DFT results

r2SCAN with spin–orbit coupling gives hole-type charge carriers in tetragonal CdMg4S5 (No. 119) a Seebeck coefficient at 900 K and a carrier concentration of 1e+18 cm⁻³ of 774 μV/K, a Seebeck coefficient at 900 K and a carrier concentration of 1e+19 cm⁻³ of 576 μV/K, a Seebeck coefficient at 900 K and a carrier concentration of 1e+20 cm⁻³ of 378 μV/K and a Seebeck coefficient at 900 K and a carrier concentration of 1e+21 cm⁻³ of 181 μV/K. r2SCAN with spin–orbit coupling gives electrons in MgSeO3·2H2O (P21/c) a Seebeck coefficient at 900 K and a carrier concentration of 1e+18 cm⁻³ of -739 μV/K, a Seebeck coefficient at 900 K and a carrier concentration of 1e+19 cm⁻³ of -541 μV/K, a Seebeck coefficient at 900 K and a carrier concentration of 1e+20 cm⁻³ of -343 μV/K and a Seebeck coefficient at 900 K and a carrier concentration of 1e+21 cm⁻³ of -151 μV/K. HSE06 with spin–orbit coupling predicts that hole-type charge carriers in monoclinic Cu2B2Se3S (No. 5) has a Seebeck coefficient at 900 K and a carrier concentration of 1e+18 cm⁻³ of 622 μV/K, a Seebeck coefficient at 900 K and a carrier concentration of 1e+19 cm⁻³ of 426 μV/K, a Seebeck coefficient at 900 K and a carrier concentration of 1e+20 cm⁻³ of 246 μV/K and a Seebeck coefficient at 900 K and a carrier concentration of 1e+21 cm⁻³ of 130 μV/K. HSE06 with spin–orbit coupling predicts that electrons in the conduction band of triclinic Hf3CeO8 (No. 1) (remark: The electrons are so heavy that they may hop rather than move in bands, which the calculation assumes) has a Seebeck coefficient at 900 K and a carrier concentration of 1e+18 cm⁻³ of -894 μV/K, a Seebeck coefficient at 900 K and a carrier concentration of 1e+19 cm⁻³ of -696 μV/K, a Seebeck coefficient at 900 K and a carrier concentration of 1e+20 cm⁻³ of -497 μV/K and a Seebeck coefficient at 900 K and a carrier concentration of 1e+21 cm⁻³ of -298 μV/K. r2SCAN+U with spin–orbit coupling gives electrons in Mg2Mo3O8 (P63mc) (remark: The electrons are so heavy that they may hop rather than move in bands, which the calculation assumes) a Seebeck coefficient at 900 K and a carrier concentration of 1e+18 cm⁻³ of -847 μV/K, a Seebeck coefficient at 900 K and a carrier concentration of 1e+19 cm⁻³ of -648 μV/K, a Seebeck coefficient at 900 K and a carrier concentration of 1e+20 cm⁻³ of -450 μV/K and a Seebeck coefficient at 900 K and a carrier concentration of 1e+21 cm⁻³ of -249 μV/K. HSE06 with spin–orbit coupling gives electrons in the conduction band of rhombohedral InAgSe2 (No. 166) a Seebeck coefficient at 900 K and a carrier concentration of 1e+18 cm⁻³ of 30 μV/K, a Seebeck coefficient at 900 K and a carrier concentration of 1e+19 cm⁻³ of 21 μV/K and a Seebeck coefficient at 900 K and a carrier concentration of 1e+20 cm⁻³ of -59 μV/K. HSE06 with spin–orbit coupling gives electrons in C6H12Li2O12S2 (P-1) (remark: The electrons are so heavy that they may hop rather than move in bands, which the calculation assumes) a Seebeck coefficient at 900 K and a carrier concentration of 1e+18 cm⁻³ of -753 μV/K, a Seebeck coefficient at 900 K and a carrier concentration of 1e+19 cm⁻³ of -554 μV/K, a Seebeck coefficient at 900 K and a carrier concentration of 1e+20 cm⁻³ of -355 μV/K and a Seebeck coefficient at 900 K and a carrier concentration of 1e+21 cm⁻³ of -145 μV/K. r2SCAN with spin–orbit coupling gives electrons in the conduction band of orthorhombic GaInZnO4 (No. 63) a Seebeck coefficient at 900 K and a carrier concentration of 1e+18 cm⁻³ of -445 μV/K, a Seebeck coefficient at 900 K and a carrier concentration of 1e+19 cm⁻³ of -252 μV/K and a Seebeck coefficient at 900 K and a carrier concentration of 1e+20 cm⁻³ of -95 μV/K. HSE06 with spin–orbit coupling predicts that electrons in BaB2S4 (Cc) has a Seebeck coefficient at 900 K and a carrier concentration of 1e+18 cm⁻³ of -682 μV/K, a Seebeck coefficient at 900 K and a carrier concentration of 1e+19 cm⁻³ of -484 μV/K, a Seebeck coefficient at 900 K and a carrier concentration of 1e+20 cm⁻³ of -286 μV/K and a Seebeck coefficient at 900 K and a carrier concentration of 1e+21 cm⁻³ of -98 μV/K. r2SCAN with spin–orbit coupling gives electrons in the conduction band of cubic Mg4P6N12Te (No. 217) a Seebeck coefficient at 900 K and a carrier concentration of 1e+18 cm⁻³ of -649 μV/K, a Seebeck coefficient at 900 K and a carrier concentration of 1e+19 cm⁻³ of -452 μV/K, a Seebeck coefficient at 900 K and a carrier concentration of 1e+20 cm⁻³ of -268 μV/K and a Seebeck coefficient at 900 K and a carrier concentration of 1e+21 cm⁻³ of -129 μV/K. HSE06 with spin–orbit coupling predicts that electrons in RbCu2Br3 (Cmcm) has a Seebeck coefficient at 900 K and a carrier concentration of 1e+18 cm⁻³ of -491 μV/K, a Seebeck coefficient at 900 K and a carrier concentration of 1e+19 cm⁻³ of -295 μV/K and a Seebeck coefficient at 900 K and a carrier concentration of 1e+20 cm⁻³ of -123 μV/K. r2SCAN with spin–orbit coupling gives hole-type charge carriers in 4H-AlN (No. 186) a Seebeck coefficient at 900 K and a carrier concentration of 1e+18 cm⁻³ of 819 μV/K, a Seebeck coefficient at 900 K and a carrier concentration of 1e+19 cm⁻³ of 622 μV/K, a Seebeck coefficient at 900 K and a carrier concentration of 1e+20 cm⁻³ of 425 μV/K and a Seebeck coefficient at 900 K and a carrier concentration of 1e+21 cm⁻³ of 241 μV/K. HSE06 with spin–orbit coupling predicts that electrons in the conduction band of langasite-type TaGa3Ba3Si2O14 has a Seebeck coefficient at 900 K and a carrier concentration of 1e+18 cm⁻³ of -617 μV/K, a Seebeck coefficient at 900 K and a carrier concentration of 1e+19 cm⁻³ of -420 μV/K, a Seebeck coefficient at 900 K and a carrier concentration of 1e+20 cm⁻³ of -232 μV/K and a Seebeck coefficient at 900 K and a carrier concentration of 1e+21 cm⁻³ of -84 μV/K. HSE06 with spin–orbit coupling gives electrons in the conduction band of LiNbO3-type ZnPbO3 (No. 161) a Seebeck coefficient at 900 K and a carrier concentration of 1e+18 cm⁻³ of -430 μV/K, a Seebeck coefficient at 900 K and a carrier concentration of 1e+19 cm⁻³ of -240 μV/K and a Seebeck coefficient at 900 K and a carrier concentration of 1e+20 cm⁻³ of -88 μV/K. HSE06 with spin–orbit coupling predicts that electrons in the conduction band of tetragonal PdCs2I2Br4 (No. 139) has a Seebeck coefficient at 900 K and a carrier concentration of 1e+18 cm⁻³ of -604 μV/K, a Seebeck coefficient at 900 K and a carrier concentration of 1e+19 cm⁻³ of -422 μV/K, a Seebeck coefficient at 900 K and a carrier concentration of 1e+20 cm⁻³ of -234 μV/K and a Seebeck coefficient at 900 K and a carrier concentration of 1e+21 cm⁻³ of -65 μV/K. HSE06 with spin–orbit coupling predicts that hole-type charge carriers in cubic Ga7Ni3 (No. 229) has a Seebeck coefficient at 900 K and a carrier concentration of 1e+18 cm⁻³ of -4 μV/K, a Seebeck coefficient at 900 K and a carrier concentration of 1e+19 cm⁻³ of -4 μV/K, a Seebeck coefficient at 900 K and a carrier concentration of 1e+20 cm⁻³ of -4 μV/K and a Seebeck coefficient at 900 K and a carrier concentration of 1e+21 cm⁻³ of -6 μV/K. HSE06 with spin–orbit coupling gives hole-type charge carriers in monoclinic Ba2GeSe4 (No. 11) a Seebeck coefficient at 900 K and a carrier concentration of 1e+18 cm⁻³ of 646 μV/K, a Seebeck coefficient at 900 K and a carrier concentration of 1e+19 cm⁻³ of 448 μV/K, a Seebeck coefficient at 900 K and a carrier concentration of 1e+20 cm⁻³ of 255 μV/K and a Seebeck coefficient at 900 K and a carrier concentration of 1e+21 cm⁻³ of 91 μV/K. HSE06 with spin–orbit coupling predicts that hole-type charge carriers in tetragonal MoNaKO2F4 (No. 129) (remark: The holes are so heavy that they may hop rather than move in bands, which the calculation assumes) has a Seebeck coefficient at 900 K and a carrier concentration of 1e+18 cm⁻³ of 853 μV/K, a Seebeck coefficient at 900 K and a carrier concentration of 1e+19 cm⁻³ of 654 μV/K, a Seebeck coefficient at 900 K and a carrier concentration of 1e+20 cm⁻³ of 456 μV/K and a Seebeck coefficient at 900 K and a carrier concentration of 1e+21 cm⁻³ of 257 μV/K. r2SCAN with spin–orbit coupling predicts that electrons in the conduction band of orthorhombic LaTe3 (No. 63) (remark: The undoped crystal's own electrons and holes change the coefficient by 10 μV/K or more up to 10²¹ per cm³ at 300 K, up to 10²¹ at 600 K and up to 10²¹ at 900 K, and the second set's often at heavier doping and lower temperature too. Those values hang on the overlap, and on giving electrons and holes the same relaxation time. r2SCAN can close a real gap. HSE06 gives these bands no gap) has a Seebeck coefficient at 900 K and a carrier concentration of 1e+21 cm⁻³ of -4 μV/K. HSE06 with spin–orbit coupling gives hole-type charge carriers in macedonite (TiPbO3) a Seebeck coefficient at 900 K and a carrier concentration of 1e+18 cm⁻³ of 627 μV/K, a Seebeck coefficient at 900 K and a carrier concentration of 1e+19 cm⁻³ of 430 μV/K, a Seebeck coefficient at 900 K and a carrier concentration of 1e+20 cm⁻³ of 237 μV/K and a Seebeck coefficient at 900 K and a carrier concentration of 1e+21 cm⁻³ of 86 μV/K. HSE06 with spin–orbit coupling predicts that hole-type charge carriers in β-quartz BeF2 (remark: The holes are so heavy that they may hop rather than move in bands, which the calculation assumes) has a Seebeck coefficient at 900 K and a carrier concentration of 1e+18 cm⁻³ of 915 μV/K, a Seebeck coefficient at 900 K and a carrier concentration of 1e+19 cm⁻³ of 717 μV/K, a Seebeck coefficient at 900 K and a carrier concentration of 1e+20 cm⁻³ of 519 μV/K and a Seebeck coefficient at 900 K and a carrier concentration of 1e+21 cm⁻³ of 320 μV/K. r2SCAN with spin–orbit coupling predicts that electrons in NaTi2(PO4)3 (R-3c) (remark: The electrons are so heavy that they may hop rather than move in bands, which the calculation assumes) has a Seebeck coefficient at 900 K and a carrier concentration of 1e+18 cm⁻³ of -884 μV/K, a Seebeck coefficient at 900 K and a carrier concentration of 1e+19 cm⁻³ of -685 μV/K, a Seebeck coefficient at 900 K and a carrier concentration of 1e+20 cm⁻³ of -487 μV/K and a Seebeck coefficient at 900 K and a carrier concentration of 1e+21 cm⁻³ of -290 μV/K. r2SCAN with spin–orbit coupling predicts that hole-type charge carriers in orthorhombic CrMgSr2N4 (No. 59) (remark: The undoped crystal's own electrons and holes change the coefficient by 10 μV/K or more up to 10¹⁸ per cm³ at 900 K, and the second set's often at heavier doping and lower temperature too. Those values hang on the gap, and on giving electrons and holes the same relaxation time. r2SCAN usually makes a gap too narrow. HSE06 gives these bands a gap of 1.97 eV) has a Seebeck coefficient at 900 K and a carrier concentration of 1e+18 cm⁻³ of 643 μV/K, a Seebeck coefficient at 900 K and a carrier concentration of 1e+19 cm⁻³ of 593 μV/K, a Seebeck coefficient at 900 K and a carrier concentration of 1e+20 cm⁻³ of 398 μV/K and a Seebeck coefficient at 900 K and a carrier concentration of 1e+21 cm⁻³ of 210 μV/K. HSE06 with spin–orbit coupling gives holes in Cu3VSe4 (P-43m) a Seebeck coefficient at 900 K and a carrier concentration of 1e+18 cm⁻³ of 707 μV/K, a Seebeck coefficient at 900 K and a carrier concentration of 1e+19 cm⁻³ of 509 μV/K, a Seebeck coefficient at 900 K and a carrier concentration of 1e+20 cm⁻³ of 315 μV/K and a Seebeck coefficient at 900 K and a carrier concentration of 1e+21 cm⁻³ of 138 μV/K. HSE06 with spin–orbit coupling predicts that electrons in the conduction band of monoclinic ZnC2O4N4H6 (No. 7) has a Seebeck coefficient at 900 K and a carrier concentration of 1e+18 cm⁻³ of -722 μV/K, a Seebeck coefficient at 900 K and a carrier concentration of 1e+19 cm⁻³ of -524 μV/K, a Seebeck coefficient at 900 K and a carrier concentration of 1e+20 cm⁻³ of -327 μV/K and a Seebeck coefficient at 900 K and a carrier concentration of 1e+21 cm⁻³ of -141 μV/K. HSE06 with spin–orbit coupling gives hole-type charge carriers in monoclinic AlBaLiF6 (No. 14) (remark: The holes are so heavy that they may hop rather than move in bands, which the calculation assumes) a Seebeck coefficient at 900 K and a carrier concentration of 1e+18 cm⁻³ of 933 μV/K, a Seebeck coefficient at 900 K and a carrier concentration of 1e+19 cm⁻³ of 735 μV/K, a Seebeck coefficient at 900 K and a carrier concentration of 1e+20 cm⁻³ of 537 μV/K and a Seebeck coefficient at 900 K and a carrier concentration of 1e+21 cm⁻³ of 339 μV/K. HSE06 with spin–orbit coupling predicts that hole-type charge carriers in tetragonal Cd4MgO5 (No. 82) has a Seebeck coefficient at 900 K and a carrier concentration of 1e+18 cm⁻³ of 831 μV/K, a Seebeck coefficient at 900 K and a carrier concentration of 1e+19 cm⁻³ of 633 μV/K, a Seebeck coefficient at 900 K and a carrier concentration of 1e+20 cm⁻³ of 435 μV/K and a Seebeck coefficient at 900 K and a carrier concentration of 1e+21 cm⁻³ of 240 μV/K. HSE06 with spin–orbit coupling gives electrons in the conduction band of orthorhombic Ti2Mg2BaO7 (No. 44) a Seebeck coefficient at 900 K and a carrier concentration of 1e+18 cm⁻³ of -771 μV/K, a Seebeck coefficient at 900 K and a carrier concentration of 1e+19 cm⁻³ of -573 μV/K, a Seebeck coefficient at 900 K and a carrier concentration of 1e+20 cm⁻³ of -375 μV/K and a Seebeck coefficient at 900 K and a carrier concentration of 1e+21 cm⁻³ of -181 μV/K. HSE06 with spin–orbit coupling predicts that electrons in the conduction band of triclinic VLa2LiO6 (No. 2) (remark: The electrons are so heavy that they may hop rather than move in bands, which the calculation assumes) has a Seebeck coefficient at 900 K and a carrier concentration of 1e+18 cm⁻³ of -840 μV/K, a Seebeck coefficient at 900 K and a carrier concentration of 1e+19 cm⁻³ of -641 μV/K, a Seebeck coefficient at 900 K and a carrier concentration of 1e+20 cm⁻³ of -443 μV/K and a Seebeck coefficient at 900 K and a carrier concentration of 1e+21 cm⁻³ of -242 μV/K. HSE06 with spin–orbit coupling gives electrons in the conduction band of cubic TiMg6O8 (No. 225) a Seebeck coefficient at 900 K and a carrier concentration of 1e+18 cm⁻³ of -871 μV/K, a Seebeck coefficient at 900 K and a carrier concentration of 1e+19 cm⁻³ of -673 μV/K, a Seebeck coefficient at 900 K and a carrier concentration of 1e+20 cm⁻³ of -474 μV/K and a Seebeck coefficient at 900 K and a carrier concentration of 1e+21 cm⁻³ of -275 μV/K. r2SCAN with spin–orbit coupling predicts that holes in Ba2YGaTe5 (Cmc21) (remark: The undoped crystal's own electrons and holes change the coefficient by 10 μV/K or more up to 10¹⁸ per cm³ at 600 K and up to 10¹⁹ at 900 K, and the second set's often at heavier doping and lower temperature too. Those values, of which some even have their sign reversed, hang on the gap, and on giving electrons and holes the same relaxation time. r2SCAN usually makes a gap too narrow. HSE06 gives these bands a gap of 0.82 eV) has a Seebeck coefficient at 900 K and a carrier concentration of 1e+18 cm⁻³ of -97 μV/K, a Seebeck coefficient at 900 K and a carrier concentration of 1e+19 cm⁻³ of 298 μV/K, a Seebeck coefficient at 900 K and a carrier concentration of 1e+20 cm⁻³ of 224 μV/K and a Seebeck coefficient at 900 K and a carrier concentration of 1e+21 cm⁻³ of 73 μV/K. HSE06 with spin–orbit coupling gives electrons in the conduction band of trigonal Sr3TeSe2 (No. 164) a Seebeck coefficient at 900 K and a carrier concentration of 1e+18 cm⁻³ of -627 μV/K, a Seebeck coefficient at 900 K and a carrier concentration of 1e+19 cm⁻³ of -429 μV/K, a Seebeck coefficient at 900 K and a carrier concentration of 1e+20 cm⁻³ of -237 μV/K and a Seebeck coefficient at 900 K and a carrier concentration of 1e+21 cm⁻³ of -81 μV/K.